Computed values

According to PET-OMat (a learned potential that was trained on PBE), at its own relaxed structure and not DFT's, cubic GaHfPd2 (space group Fm-3m) has an atomic volume of 17 Å^3/atom.